ZnSnF6 (R-3) was studied in hybrid DFT (HSE06), where its electronic dielectric constant equals 2.17, its RI equals 1.47, its birefringence Δn equals 0.011, its below-bandgap Fresnel reflectance equals 0.036 and its electronic polarizability equals 7.10 Å³ per formula unit.
Within r²SCAN+D3, Mg3(BO3)2 (Pnnm) is found to have an electronic dielectric constant of 2.75.
Within hybrid DFT (HSE06), Ba3Dy4O9 (No. 155) is found to have an electronic dielectric constant of 3.71, a RI of 1.93, a birefringence Δn of 0.022, a below-bandgap Fresnel reflectance of 0.100 and an electronic polarizability of 30.8 Å³ per formula unit.
Within r²SCAN and r²SCAN+rVV10, SnHPO3 (No. 9) is found to have an electronic dielectric constant of 3.49, an ε0 − ε∞ of 5.72, a RI of 1.87, a birefringence Δn of 0.061, a below-bandgap Fresnel reflectance of 0.092 and an electronic polarizability of 9.07 Å³ per formula unit.
Within DFT (r2SCAN), Te3SeO8 (No. 2) is found to have an electronic dielectric constant of 4.68.
Within hybrid DFT (HSE06), CuCoTeO6 (Pc) is found to have an electronic dielectric constant of 6.96, a RI of 2.64, a birefringence Δn of 0.232, a below-bandgap Fresnel reflectance of 0.203 and an electronic polarizability of 14.3 Å³ per formula unit.
Within hybrid DFT (HSE06), Ba3WO5Cl2 (Cmcm) is found to have an electronic dielectric constant of 3.22, a RI of 1.79, a birefringence Δn of 0.069, a below-bandgap Fresnel reflectance of 0.081 and an electronic polarizability of 23.5 Å³ per formula unit.
Within r²SCAN and HSE06, La2MgRuO6 (No. 148) is found to have an electronic dielectric constant of 4.96, an ε0 − ε∞ of 21.1, a RI of 2.23, a birefringence Δn of 0.033, a below-bandgap Fresnel reflectance of 0.145 and an electronic polarizability of 16.6 Å³ per formula unit.